According to r2SCAN shifted to the HSE06 gap, hexagonal ZnWN$_{2}$ (P6$_{3}$/mmc, No. 194) has a long-wavelength refractive index of 3.29, a high-frequency dielectric constant ε$_{∞}$ of 10.8, a 589 nm refractive index of 3.64, a static electronic birefringence of 0.539, a birefringence Δn at 589 nm of 0.796 and a lowest photon energy with direct absorption coefficient α$_{dir}$ ≥ 1 μm⁻¹ of 2.38 eV.